We ran DFT-HSE06 on the (001) surface plane of orthorhombic Ag4 Bi2 O5 (Pnna, no. 52) (top layer Bi2O2, then Ag (out of AgO), O (out of AgO) and 2 O, from the bulk band edges) and found that its surface EA is 2.25 eV. We ran r²SCAN+rVV10 on amorphous HZO (Zr:Hf = 86:14) (remark: a learned potential made the glass) and found that its harmonic c_V at 500 K is 0.495 kJ/(kg K) and its harmonic c_V at 600 K is 0.511 kJ/(kg K).